Calculated properties

cubic AgPb (space group Pm-3m, #221) by rSCAN -> unit-cell volume (Z = 1) 47.53 Å³
orthorhombic NaPt2Ga4 (space group Pnma, #62) by r2SCAN -> unit-cell volume 481.3 Å³, number of atoms in the cell 28